{"compound": "Na2CS3", "space_group": "C2/c", "method": "DFT-r2SCAN", "gap slope with pressure [meV/GPa]": -81.6, "calculated gap slope with log volume [eV]": 1.43, "calculated least direct gap slope with log volume [eV]": 0.72, "hydrostatic bulk modulus [GPa]": 17.5}
{"compound": "PaIrAl", "space_group": "P-62m", "method": "DFT-r2SCAN", "unscreened plasma energy of free electrons [eV]": 2.34, "least unscreened plasma energy over polarisations [eV]": 1.92, "lowest plasmon [eV]": 16.50, "sunlight absorbed by an opaque piece [%]": 47, "daylight through a 10 nm film [%]": 23, "width of hyperbolic range [eV]": 0.00}